First-principles data

Q: What does HSE06 give for an osmium atom occupying a silicon site in Si36.36N18.18O45.45 glass (mean over sites) (remark: this method missed its lab check in oxides; a learned potential made the glass; HSE06 spreads holes too much in silica)?
A: The ε_vert(+2→+1) − E_VBM is 0.93 eV, the vertical charge transition level below the CBM, charge +2 to +1 is 4.66 eV, the ε_vert(+1→0) − E_VBM is 2.45 eV, the vertical charge transition level below the CBM, charge +1 to 0 is 3.01 eV, the ε_vert(0→+1) − E_VBM is 0.42 eV and the vertical charge transition level below the CBM, charge 0 to +1 is 5.03 eV.

Q: What does HSE06 give for a bromine atom occupying a nitrogen site in Si42.86N57.14 glass (mean over sites) (remark: this method missed its lab check in oxides; a learned potential made the glass; only 2 of 6 sites gave a value)?
A: The ε_vert(0→-1) − E_VBM is 4.06 eV, the vertical charge transition level below the CBM, charge 0 to -1 is -0.03 eV, the ε_vert(-1→0) − E_VBM is 1.62 eV and the vertical charge transition level below the CBM, charge -1 to 0 is 2.69 eV.

Q: What does HSE06 give for calcium at an interstitial site in Al40O60 glass (mean over sites) (remark: this method missed its lab check; a learned potential made the glass; only 2 of 6 sites gave a value)?
A: The ε_vert(+1→+2) − E_VBM is 2.19 eV, the vertical charge transition level below the CBM, charge +1 to +2 is 3.31 eV, the ε_vert(0→+1) − E_VBM is 2.98 eV and the vertical charge transition level below the CBM, charge 0 to +1 is 2.37 eV.

Task: estimate the HSE06 result for titanium at an interstitial site in La40O60 glass (mean over sites) (remark: this method missed its lab check; a learned potential made the glass; only 2 of 5 sites gave a value).
Answer: ε_vert(+2→+3) − E_VBM 2.25 eV and vertical charge transition level below the CBM, charge +2 to +3 2.53 eV

Q: What does HSE06 give for a bismuth atom occupying a tantalum site in Ta28.57O71.43 glass (mean over sites) (remark: this method missed its lab check; a learned potential made the glass; only 1 of 6 sites gave a value)?
A: The ε_vert(0→-1) − E_VBM is 3.97 eV and the vertical charge transition level below the CBM, charge 0 to -1 is 0.88 eV.

Q: What does HSE06 give for a fluorine atom occupying an oxygen site in Si33.33O66.67 glass (mean over sites) (remark: this method missed its lab check; a learned potential made the glass; HSE06 spreads holes too much in silica)?
A: The ε_vert(0→+1) − E_VBM is 1.74 eV, the vertical charge transition level below the CBM, charge 0 to +1 is 5.75 eV, the ε_vert(0→-1) − E_VBM is 7.40 eV, the vertical charge transition level below the CBM, charge 0 to -1 is 0.10 eV, the ε_vert(-1→0) − E_VBM is 2.59 eV and the vertical charge transition level below the CBM, charge -1 to 0 is 4.91 eV.